Calculated properties

r2SCAN meta-GGA predicts that MgPd4Al3 (No. 123) has an interband contribution to ε_2 at 0.5 eV of 29, an interband contribution to ε_2 at 0.75 eV of 8.3, an interband contribution to ε_2 at 1 eV of 3.5, an interband contribution to ε_2 at 1.25 eV of 1.7, an interband contribution to ε_2 at 1.5 eV of 1.1 and an interband contribution to ε_2 at 2 eV of 1.4.
r²SCAN+rVV10 gives Ba2Y3Se6 (No. 12) a reflectance at 450 nm of 20 %, a reflectance at 550 nm of 15 %, a reflectance at 633 nm of 13 % and a reflectance at 650 nm of 13 %.
r²SCAN + SOC gives I-Cu2WS4 (I-42m) an equilibrium electron-hole pair density of the undoped crystal at 900 K of 2.4e+16 per cm³.
HSE06 hybrid DFT predicts that C10H8AgN2O10V4 (No. 2) has a calculated bandgap E_g for a single spin orientation of 2.54 eV.
r2SCAN meta-GGA gives Sr2PdCu4Ge3 (No. 115) a hyperbolic bandwidth of 0.00 eV and an average interband contribution to Im(ε) in the 800–2500 nm range of 29.
r²SCAN+rVV10 predicts that ErAs(100) [Fm-3m]/NaBr(100) [Fm-3m] (remark: this method failed a lab check: work of separation) has a work of separation of 0.849 J/m².
r²SCAN+rVV10 predicts that the Mössbauer hyperfine parameters of 121Sb in CrSbS4 (No. 12) has an isomer shift (IS) at the Sb site relative to InSb of 1.77 mm/s, a Sb quadrupole coupling constant of 2.96 mm/s, a Sb-site V_zz of -6.74 ×10²¹ V/m² and an electric field gradient asymmetry η at the antimony nucleus of 0.22.
r2SCAN meta-GGA predicts that Ag2PHSe4 (No. 1) has a m_e* of 0.31 m₀.